DFT results

Mo6NbMnS16 in No. 187 was studied in DFT-r2SCAN, where its cell volume V equals 450.2 Å³ and its number of atoms in the cell equals 24.
Within DFT-r2SCAN, MnNaGeF7 in No. 34 is found to have a cell volume V (40 atoms) of 507.2 Å³.
Au2BaSiSe4 in No. 23 was studied in optB88-vdW, where its cell volume V equals 450.9 Å³ and its number of atoms in the cell equals 16.
Within r2SCAN+rVV10, Au2BaSiS4 in No. 23 is found to have a cell volume V of 383.8 Å³ and a number of formula units Z of 2.
Within rigid-ion Morse (force field), GeSiO4 in P321 is found to have a cell volume V of 218.3 Å³ and a number of formula units Z of 2.
Within DFT-PBEsol, ZnKAs in No. 194 is found to have a cell volume V of 155.0 Å³, a number of formula units Z of 2 and a volume per atom of 25.83 Å³.
MoO2I2 in No. 15 was studied in vdW-DF-cx, where its cell volume V equals 476.5 Å³ and its number of formula units Z equals 4.
ZnBeSi2As4 in No. 5 was studied in DFT-HSE06, where its cell volume V equals 968.6 Å³ and its number of formula units Z equals 6.
Within DFT-PBEsol, PtYGe2 in No. 71 is found to have a cell volume V of 605.8 Å³ and a number of atoms in the cell of 32.
Within MACE-MPA-0 (machine-learned potential), AlScN2 in No. 156 is found to have a cell volume V of 100.0 Å³ and a number of atoms in the cell of 8.
Within r2SCAN+rVV10, MgGeBr4 in P2/m is found to have a cell volume V of 167.5 Å³, a number of formula units Z of 1 and a volume per atom of 27.92 Å³.
Within DFT-PBEsol, B-Ta2O5 is found to have a cell volume V of 335.0 Å³, a number of atoms in the cell of 28 and a volume per atom of 11.97 Å³.